DFT results

According to r2SCAN meta-GGA, CrZnO4 in Cmcm (at 600 K) has a κ_ph of 2.4 W/(m·K), a lattice thermal conductivity κ_l in the absence of isotopic disorder of 2.4 W/(m·K), a lattice contribution to the thermal conductivity with 100 nm grains of 2.2 W/(m·K), a phonon thermal diffusivity of 0.78 mm²/s, a heat capacity at constant volume (C_v) of 3.13 MJ/(m³ K) and an anharmonic linewidth/frequency (heat-capacity-weighted, %) of 6.5. According to Boltzmann equation in PET-MAD, on a structure that the potential relaxed and DFT didn't, InScCa2S4 in Cmmm (temperature: 300) has a coherence (tunnelling) conductivity normalised to total κ_L at room temperature (BTE, MLIP force constants) of 10.20 %, a Γ_4ph/Γ_total of heat-carrying modes (300 K, BTE, ML potential) of 14.1 %, a phonon mean free path at which the normalized cumulative κ_L reaches 0.5 (BTE with an MLFF, T = 300 K) of 6.0 nm, an aa component of the lattice thermal conductivity tensor at room temperature (phonon Boltzmann equation, ML interatomic potential) of 3.04 W/(m·K), a κ_L along b at room temperature (BTE, MLIP) of 3.00 W/(m·K) and a κ_L along c at room temperature (MLIP-BTE) of 4.25 W/(m·K). According to r2SCAN+SOC, AgNa2ICl6 in P1 has a valence-band spin splitting of 10 meV, a SOC-induced conduction-band spin splitting of 5 meV and a conduction-band spin-splitting coefficient α of 0.08 eV Å. At the DFT-LDA level, zinc blende Si0.5Ge0.5 in F-43m shows a theoretical smallest direct gap of 1.629 eV. According to r2SCAN meta-GGA, GaIrCoHf in F-43m has a C11 of 267 GPa, a C12 of 165 GPa and a C44 of 98.2 GPa. At the r2SCAN+rVV10 level, TaRb3Po2S2 in Fmm2 shows a mean atomic volume of 39.0 A^3/atom. When TiCaO3 (perovskite, optically isometric) is measured, the refractive index is 2.38 (at 589 nm, stabilised by a few per cent calcium aluminate in solid solution). At the r2SCAN shifted to the HSE06 gap level, TiCaO3 in Imma shows an a-axis refractive index at 589 nm of 2.30, a b-axis refractive index at 589 nm of 2.32 and a n_c(589 nm) of 2.31. At the HSE06 hybrid DFT level, Mo_{Sn} in cassiterite (SnO2) (remark: further charges may be stable) shows a PL band width W(300 K) for electron capture by the +2 state of 0.63 eV. According to DFT (PBEsol), FeB-type PtY(100) has a γ_surf of 1.48 J/m2. At the r2SCAN meta-GGA level, Mg3AuZn2 in Cmmm shows a C44 of 58.8 GPa, a C55 of 58.8 GPa and a C66 of 9.1 GPa. According to r2SCAN+SOC, Sr3BN3 in P4/mmm (remark: The undoped crystal's own electrons and holes change the coefficient by 10 μV/K or more up to 10¹⁸ per cm³ at 900 K, and the second set's often at heavier doping and lower temperature too. Those values hang on the gap, and on giving electrons and holes the same relaxation time. r2SCAN usually makes a gap too narrow. HSE06 gives these bands a gap of 1.30 eV) has an undoped Seebeck coefficient at 600 K of -316 uV/K and an undoped Seebeck coefficient at 900 K of -216 uV/K. According to r2SCAN+rVV10 shifted to the HSE06 gap, Sr3BiAs in P21/c has a long-wavelength index of refraction of 3.04, a high-frequency dielectric constant of 9.25, a refractive index n (λ = 589 nm) of 3.46, an optical anisotropy Δn in the long-wavelength limit of 0.038, an optical birefringence at 589 nm of 0.435 and a photon energy at which the direct absorption coefficient reaches 1 μm⁻¹ of 1.14 eV. According to r2SCAN with HSE06 band edges, N_{S} in α-AgSbS2 in C2/c (site 8f at 0.14 0.15 0.7, in the growth that favours it most) has a ΔE_f(q = +2) with the Fermi energy at the VBM of 3.08 eV. According to r2SCAN meta-GGA, SrGeO2 in P2_1/m has a magnetic moment of 0.00 Bohr magnetons per atom. According to r2SCAN meta-GGA, CsLiSeO3·2H2O in Cm has a magnitude of e²qQ/h at the Li site of 0.070 MHz, a maximum lithium nuclear quadrupole resonance (NQR) frequency of 0.036 MHz, an electric field gradient V_zz at Se of -34.1 ×10²¹ V/m² and a quadrupole asymmetry parameter for selenium of 0.02. At the r2SCAN meta-GGA level, Al3PtMg3Ge2 in P-62m shows a ⟨q_Bader⟩(Mg) of 1.62 e, a ⟨q_Bader⟩(Pt) of -4.37 e, a ⟨q_Bader⟩(Al) of 1.63 e and a ⟨q_Bader⟩(Ge) of -2.69 e.